Computed values

hexagonal ZnSc2N [P63/mmc] by r2SCAN+rVV10 => mass per unit volume 4.50 g/cm³, energy relative to competing phases 171 meV per atom, cohesive energy 4.89 eV atom⁻¹, total density of states (TDOS) at E_F 0.61 per eV per atom
tetragonal Al2SiSe [I-42d], p-type transport by HSE06 + spin-orbit coupling => thermoelectric power (TEP) at 300 K with doping of 1e+18 per cubic centimetre 614 μV/K, thermoelectric power (TEP) at 300 K with doping of 1e+19 per cubic centimetre 417 μV/K, thermoelectric power (TEP) at 300 K with doping of 1e+20 per cubic centimetre 228 μV/K, thermoelectric power (TEP) at 300 K with doping of 1e+21 per cubic centimetre 81 μV/K
cubic Al3SmPb2O8 [Pn-3m], Zr-for-Sm substitution, in the growth that favours it most by r2SCAN with HSE06 band edges (remark: further charges may be stable; The perfect crystal gains by a distortion that a defect or a carrier set off in another calculation, so it is probably unstable at 0 K, and these numbers are for the undistorted form) => defect formation energy ΔH_D,q (q = +1, E_F = E_V) -1.94 eV, defect formation energy ΔH_D,q (q = 0, E_F = E_V) 1.52 eV, defect formation energy ΔH_D,q (q = -1, E_F = E_V) 5.80 eV
CoB [Pnma] by r2SCAN meta-GGA => theoretical VBM–CBM gap 0.0 eV; vs observed: band gap 0 eV (a metal, no gap)
green phase CuSm2BaO5 by r2SCAN+U => MFA critical temperature neglecting the 4f magnetic moments 25 K, Curie–Weiss temperature excluding 4f moments -27 K, energy span of the magnon dispersion 14 meV
cubic Ru2WSc [Fm-3m], (110) face by r2SCAN meta-GGA => surface formation energy 1.8 J/m^2
tetragonal ZnAgSbO4 [I-4] by DFT (PBEsol) => bulk modulus 39 GPa
Zn3MoN4 [Pmn21] by r2SCAN meta-GGA => highest phonon frequency ω_max 854 cm^-1, maximum ω_LO(Γ) 849 cm^-1, phonon band center 368 cm^-1, Debye temperature from the mean phonon frequency 705 K, width of the largest phonon bandgap 143 cm^-1, zero-point vibrational energy 68.4 meV per atom
tetragonal Ir2Y5Ge [I4/mcm] by r2SCAN meta-GGA => N(E_F) 0.90 per eV per atom
monoclinic PaRbCs2S4 [P2/m] by r2SCAN+rVV10 => mean Bader atomic volume of cesium 39.7 Å^3, mean Bader atomic volume of rubidium 27.1 Å^3, mean Bader atomic volume of protactinium 19.6 Å^3, mean Bader atomic volume of sulfur 34.6 Å^3
K2IrF6 [P-3m1], (0001) surface, ending in K over 3 F by r2SCAN meta-GGA => half the trace of the surface stress tensor (tensile positive) 0.0 N/m
NbAgRb2S4, (010) thin film, about 14 Å thick, with Te for the outermost S by r2SCAN meta-GGA => ionization potential (IP) 5.1 eV
orthorhombic GaY2P [Cmcm] by r2SCAN meta-GGA => real part ε_1 of the complex permittivity for 633 nm light 9.3, imaginary permittivity ε″ at 633 nm 13
tetragonal Cu2LuLiF8 [I422] by r2SCAN meta-GGA => E_form -2.9 eV atom⁻¹
Li2BiPuS4 [P2/m] by r2SCAN meta-GGA => energy above hull (E_hull) 7 meV per atom, cohesive energy 3.94 eV atom⁻¹, mass per unit volume 5.72 g/cm³, formation energy per atom including spin-orbit coupling -1.322 eV atom⁻¹
SiO2 (100) (P41212)/AlAs (110) heterointerface by r2SCAN+rVV10 with HSE06 band edges => VBM of SiO2 relative to AlAs -2.54 eV, CBM of SiO2 relative to AlAs 3.03 eV
orthorhombic Mn2SiO4 [Pnma] by r2SCAN meta-GGA => E_form -2.4 eV atom⁻¹; vs observed: formation enthalpy -413.5 kcal/mol (tephroite, 298 K)
rhombohedral Mn2Pu [R-3m] by r2SCAN meta-GGA => mean Bader atomic volume of plutonium 22.1 Å^3, mean Bader atomic volume of manganese 16.1 Å^3
CaCdPb [P-62m] by r2SCAN meta-GGA => plasma frequency ω_p 2.09 eV, rms band velocity at the Fermi level 5.01 ×10⁵ m/s, product of electrical resistivity ρ and carrier mean free path λ 58.6 ×10⁻¹⁶ Ω m², lowest free-carrier plasma energy 1.95 eV, plasma frequency along the direction where it is highest 2.16 eV, best-axis ρλ 54.7 ×10⁻¹⁶ Ω m²
tetragonal InHg2Y2 [P4/mbm] by LAK => density of electronic states g(E) within roughly 0.2 eV on either side of the Fermi level 0.550 states/eV per atom
monoclinic Na3FeP2O8 [C2/c] by r2SCAN+U => root-mean-square displacement of Na along one axis at 298 K 0.137 Å, root-mean-square displacement of Fe along one axis at 298 K 0.075 Å, root-mean-square displacement of P along one axis at 298 K 0.074 Å, root-mean-square displacement of O along one axis at 298 K 0.103 Å
ThSiSe [I4/mmm] by r2SCAN meta-GGA => theoretical E_g (with SOC) 0.00 eV
trigonal MgSi4C4O [P-3m1] by r2SCAN+rVV10 => mass per unit volume 3.26 g/cm³, energy relative to competing phases 45 meV per atom, cohesive energy 6.30 eV atom⁻¹
monoclinic SnHgAgLiS3Te [Cm] by HSE06 hybrid DFT => theoretical VBM–CBM gap 0.8 eV